## rock-salt InP [Fm$\bar{3}$m, cubic]
DFT-PBEsol results
unit-cell volume: 162.4 Å³
number of formula units Z: 4

## Cs$_{5}$NbO$_{4}$F$_{2}$ [Amm2, orthorhombic]
r²SCAN+rVV10 results
volume of the unit cell (Z = 2): 615.4 Å³

## In$_{5}$As$_{3}$S$_{3}$ [Cm, monoclinic]
DFT-r2SCAN results
unit cell volume: 618.2 Å³
number of atoms in the cell: 22

## CdHgZn$_{2}$Te$_{4}$ [R3m, rhombohedral]
Stillinger-Weber (force field) results
conventional cell volume (hexagonal axes): 742.9 Å³
number of atoms in the cell: 24